Within r2SCAN, the barium gallium niobium oxide Ba3Ga2NbO9 (space group P-3m1) is found to have a rigidity modulus of 83.1 GPa, a modulus of elasticity of 213 GPa, a Poisson ratio of 0.28, a theoretical density of 6.69 g/cm³, a bulk modulus under hydrostatic loading of 160 GPa and a Ranganathan–Ostoja-Starzewski anisotropy index of 0.25. Within r2SCAN, Sr4RhPd (space group C2/c) is found to have an atomic volume of 33.2 Å3/atom. Ga0.23As0.37S0.4 glass was studied in r2SCAN+rVV10 (remark: a learned potential made the glass), where its mean Born effective charge of arsenic equals 0.41 e, its mean Born effective charge of gallium equals 2.68 e and its mean Born effective charge of sulfur equals -1.92 e. CaBi6O4(PO4)4 (space group P-1) was studied in HSE06, where its computed E_gap equals 4.94 eV. Within HSE06, the barium yttrium tantalum sulfide Ba2YTaS6 (space group R-3m) is found to have a computed E_gap of 1.11 eV. P-type transport in copper indium aluminum sulfide Cu2InAlS4 (space group I-42m) was studied in r2SCAN + SOC (remark: The undoped crystal's own electrons and holes change the coefficient by 10 μV/K or more up to 10¹⁸ per cm³ at 900 K, and the second set's often at heavier doping and lower temperature too. Those values hang on the gap, and on giving electrons and holes the same relaxation time. r2SCAN usually makes a gap too narrow. HSE06 gives these bands a gap of 1.75 eV), where its absolute Seebeck coefficient S(T = 600 K) at doping level N = 1e+18 cm⁻³ equals 707 μV K⁻¹, its absolute Seebeck coefficient S(T = 600 K) at doping level N = 1e+19 cm⁻³ equals 510 μV K⁻¹, its absolute Seebeck coefficient S(T = 600 K) at doping level N = 1e+20 cm⁻³ equals 318 μV K⁻¹ and its absolute Seebeck coefficient S(T = 600 K) at doping level N = 1e+21 cm⁻³ equals 157 μV K⁻¹. Within r2SCAN, MgTa2N4 (space group Cmcm) is found to have an atomization energy per atom with SOC of 6.33 eV/atom. Within r2SCAN+rVV10, Ge2TeSe (space group Pmc2_1) is found to have an upper limit on the depth of the polar energy well of 21.5 meV atom⁻¹ and an energy of the nonpolar reference structure relative to the polar phase of 21.5 meV atom⁻¹. Within r2SCAN, CoSbS2 (space group R-3m) is found to have a reflectance at a wavelength of 450 nm of 58 %, a reflectance at a wavelength of 550 nm of 50 %, a reflectance at a wavelength of 633 nm of 51 % and a reflectance at a wavelength of 650 nm of 51 %. the zirconium platinum phosphide ZrPt5P (space group P4/mmm) was studied in r2SCAN (remark: metallic, and in good metals electrons carry most of the heat), where its B/G equals 3.69, its longitudinal speed of sound equals 4.37 km/s, its S-wave velocity VS equals 1.95 km/s, its mean sound velocity vm equals 2.20 km/s, its θD equals 260 K and its κ_min equals 0.73 W m⁻¹ K⁻¹. Cr at the Mg position in MgGe2O5 (space group P-1) (in the growth that favours it most) was studied in r2SCAN with HSE06 band edges (remark: further charges may be stable), where its energy of defect formation with the Fermi level at the gap centre equals -0.33 eV. Within r2SCAN, the (20-1) facet of niobium vanadium selenide Nb2VSe4 (space group C2/m) (terminated by Se over Se and Nb) is found to have a local magnetic moment of the topmost V atoms of 2.16 μB. Within HSE06, Fe5P6TeO24 (space group P1) is found to have a largest unsigned sphere-projected magnetic moment among iron sites of 4.06 μB, a largest unsigned sphere-projected magnetic moment among oxygen sites of 0.13 μB and a largest unsigned sphere-projected magnetic moment among tellurium sites of 0.12 μB. Tin-119 Mössbauer spectra of lanthanum tin sulfide La2SnS5 (space group Pbam) was studied in r2SCAN, where its tin isomer shift referenced to SnO2 or CaSnO3 equals 1.27 mm/s, its Sn quadrupole splitting equals -0.37 mm/s, its Vzz at the Sn nucleus equals 4.27 ×10²¹ V/m² and its Sn-site field-gradient asymmetry parameter equals 0.55. Within r2SCAN, the scandium antimonide Sc2Sb (space group I4/mmm) is found to have a mean Sc Bader volume of 15.2 Å3 and a mean Sb Bader volume of 40.0 Å3. HgNi2I6 (space group P-31m) was studied in r2SCAN+U+rVV10, where its unsigned on-site spin magnetic moment (Ni, w/ SOC) equals 1.53 μB.